formula; space group; case; functional; result
LaIrSi-type AsBaPt; -; (110) surface plane, slab: large; r²SCAN; E_ad of H using r²SCAN -0.482 eV
Ni4GeB; Pnma; (001) surface, slab: large; r²SCAN; "E_ad of H using r²SCAN -0.78 eV; E_ad of Cl using r²SCAN -1.62 eV; difference in adsorption energies (H minus Cl) at the r²SCAN level 0.84 eV"